First-principles data

MnPtZn$_2$ in I4/mmm by r²SCAN → convex hull distance ΔE$_{hull}$ 0.0 meV atom⁻¹, crystal binding energy relative to isolated atoms 3.46 eV per atom, Fermi-level density of states 0.25 per eV per atom, band-structure Sommerfeld coefficient γ$_{band}$ 2.32 mJ/(mol K²), density 11.14 g/cm3, formation energy per atom including spin-orbit coupling -0.486 eV per atom
orthorhombic cesium lead bromide (CsPbBr3) by r2SCAN+rVV10 → heat capacity at 50 K and constant volume 91.0 J/(mol K), heat capacity at 100 K and constant volume 113.5 J/(mol K), heat capacity at 200 K and constant volume 121.5 J/(mol K), heat capacity at 298 K and constant volume 123.5 J/(mol K), heat capacity at 600 K and constant volume 124.5 J/(mol K), heat capacity at 1000 K and constant volume 124.5 J/(mol K)
Ni$_3$InSnS$_2$ in R$\bar{3}$m, under biaxial strain of +1.5% in the (0001) plane, other dimensions fixed by PBEsol+DMFT → γ 7.938 mJ/(mol K²)
YNi$_2$In$_4$ in Pnma by r²SCAN → convex hull distance ΔE$_{hull}$ 32 meV atom⁻¹, crystal binding energy relative to isolated atoms 3.66 eV per atom, Fermi-level density of states 0.42 per eV per atom, band-structure Sommerfeld coefficient γ$_{band}$ 6.86 mJ/(mol K²), density 8.07 g/cm3
Pd$_5$AuBi$_2$ in Pmma by r²SCAN → convex hull distance ΔE$_{hull}$ 24 meV atom⁻¹, crystal binding energy relative to isolated atoms 3.77 eV per atom, Fermi-level density of states 0.37 per eV per atom, band-structure Sommerfeld coefficient γ$_{band}$ 7.04 mJ/(mol K²), density 13.35 g/cm3, formation energy per atom including spin-orbit coupling -0.145 eV per atom
CaZrPt$_2$Ga$_2$ in P$\bar{3}$m1 by r²SCAN → convex hull distance ΔE$_{hull}$ 33 meV atom⁻¹, crystal binding energy relative to isolated atoms 5.14 eV per atom, Fermi-level density of states 0.54 per eV per atom, band-structure Sommerfeld coefficient γ$_{band}$ 7.56 mJ/(mol K²), density 9.38 g/cm3, formation energy per atom including spin-orbit coupling -0.994 eV per atom
InCrVF$_6$ in P312 by r2SCAN+U → heat capacity at 50 K and constant volume 51.3 J/(mol K), heat capacity at 100 K and constant volume 97.2 J/(mol K), heat capacity at 200 K and constant volume 161.1 J/(mol K), heat capacity at 298 K and constant volume 189.9 J/(mol K), heat capacity at 600 K and constant volume 214.2 J/(mol K), heat capacity at 1000 K and constant volume 220.5 J/(mol K)
Ti$_3$Ni$_7$ in P$\bar{1}$ by r²SCAN → convex hull distance ΔE$_{hull}$ 42 meV atom⁻¹, crystal binding energy relative to isolated atoms 5.07 eV per atom, Fermi-level density of states 0.71 per eV per atom, band-structure Sommerfeld coefficient γ$_{band}$ 16.7 mJ/(mol K²), density 7.74 g/cm3